glassy Ge–Sb–S (29 at.% Ge, 9 at.% Sb and 62 at.% S) | hybrid DFT (HSE06) (remark: a learned potential made the glass) | calculated E_g (without band tails): 2.764 eV
Sr3MoO6 (R-3), O vacancy | r²SCAN, against HSE06's band edges | energy separation between the deepest defect level and the nearest band edge: 1.44 eV
tetragonal Ag₃FeSc₄ (P4/mmm, tetragonal) | DFT (r2SCAN) | site-resolved magnetic moment (Fe): 2.37 μ_B
triclinic C₁₀H₁₄LiN₅O₃ (P-1, triclinic) | r²SCAN with spin–orbit coupling | VB spin splitting: 0.00 meV | spin-splitting parameter α of the valence band: 0.00 eV Å | CB spin splitting: 0.00 meV | conduction band spin splitting parameter α_c: 0.00 eV Å